Computed values

crystal  space group  theory  S (AMSET, n_e = 10¹⁹ cm⁻³, T = 900 K) [μV K⁻¹]  polar optical phonon scattering rate of electrons in the pure crystal at 900 K [per ps]  POP share of the total electron scattering rate at 900 K (pure crystal) [%]
CdAlAsSe  R3m  AMSET without the carriers' screening of phonons (r2SCAN's bands fitted to HSE06's, with spin-orbit coupling)  -196  79.0  94